Calculations on TaZn2 [P6_3/mmc] with r²SCAN yield a linear thermal expansion coefficient αa at 300 K of 10.0 ppm/K, an αb (300 K) of 10.0 ppm/K and a lattice thermal expansion coefficient (1/c)(dc/dT) at 300 K of 10.9 ppm/K.
With r²SCAN+rVV10, we obtain for In2GeSe [I-42d] a linear thermal expansion coefficient αa at 300 K of 7.3 ppm/K, an αb (300 K) of 7.3 ppm/K and a lattice thermal expansion coefficient (1/c)(dc/dT) at 300 K of 6.0 ppm/K.
With r²SCAN, we obtain for Ag2ZnSiS4 [Pc] a linear thermal expansion coefficient αa at 300 K of 6.2 ppm/K, an αb (300 K) of 3.1 ppm/K and a lattice thermal expansion coefficient (1/c)(dc/dT) at 300 K of 12.9 ppm/K.
Calculations on wolframite-type InNbO4 with r²SCAN yield a linear thermal expansion coefficient αa at 300 K of 5.3 ppm/K, an αb (300 K) of 3.7 ppm/K and a lattice thermal expansion coefficient (1/c)(dc/dT) at 300 K of 4.3 ppm/K.